Formula; Symmetry; Method; Result; expt.
La2Pd4GaSi3; P-4m2; r²SCAN; "shear modulus of elasticity 43.2 GPa; Young's modulus E 116 GPa; Poisson's ratio σ 0.34; crystallographic density D_x 7.64 g/cc; bulk modulus 125 GPa; universal anisotropy index A^U 0.93"; -
Ti2TaVC4; P2/m; r²SCAN; "shear modulus of elasticity 217 GPa; Young's modulus E 518 GPa; Poisson's ratio σ 0.20; crystallographic density D_x 7.72 g/cc; bulk modulus 285 GPa; universal anisotropy index A^U 0.03"; -
rhombohedral La₃Rh₂; #167; r²SCAN; "shear modulus of elasticity 16.7 GPa; Young's modulus E 45.0 GPa; Poisson's ratio σ 0.35; crystallographic density D_x 7.02 g/cc; bulk modulus 49.9 GPa; universal anisotropy index A^U 0.05"; -
monoclinic BK₃P₂; #15; r2SCAN+rVV10; "shear modulus of elasticity 10 GPa; Young's modulus E 25 GPa"; -
rhombohedral F₆InZn; #148; r²SCAN; "shear modulus of elasticity 24.1 GPa; Young's modulus E 55.8 GPa; Poisson's ratio σ 0.16; crystallographic density D_x 4.67 g/cc; bulk modulus 22.5 GPa; universal anisotropy index A^U 4.5"; -
tetragonal Ag₅Mg₄Sn; #123; r²SCAN; "shear modulus of elasticity 25.5 GPa; Young's modulus E 68.3 GPa; Poisson's ratio σ 0.34; crystallographic density D_x 6.70 g/cc; bulk modulus 71.5 GPa; universal anisotropy index A^U 3.1"; -
trigonal Ga₆N₅O; #156; r²SCAN; "shear modulus of elasticity 82 GPa; Young's modulus E 212 GPa"; -
MgGeO3; Pbca; r²SCAN; "shear modulus of elasticity 66 GPa; Young's modulus E 166 GPa"; -
orthorhombic thallium monobromide; -; r2SCAN+rVV10; "shear modulus of elasticity 8.4 GPa; Young's modulus E 22.4 GPa; Poisson's ratio σ 0.33; crystallographic density D_x 7.22 g/cc; bulk modulus 22.3 GPa; universal anisotropy index A^U 3.2"; "TlBr (Pm-3m): shear modulus = 8.9 GPa, Young's modulus = 24 GPa, Poisson's ratio = 0.32, bulk modulus = 22.4 GPa (adiabatic); TlBr (cubic, Pm-3m): density = 7.4529 g/cm³ (single crystal, 298 K)"
tetragonal Cu₂Si₂Tb; #139; r²SCAN; "shear modulus of elasticity 80.7 GPa; Young's modulus E 199 GPa; Poisson's ratio σ 0.24; crystallographic density D_x 7.29 g/cc; bulk modulus 126 GPa; universal anisotropy index A^U 0.16"; -
HfZr3Zn4; P4/mmm; r²SCAN; "shear modulus of elasticity 53.5 GPa; Young's modulus E 139 GPa; Poisson's ratio σ 0.30; crystallographic density D_x 8.16 g/cc; bulk modulus 118 GPa; universal anisotropy index A^U 1.4"; -
rhombohedral GdLiTe₂; #166; r²SCAN; "shear modulus of elasticity 19 GPa; Young's modulus E 48 GPa"; -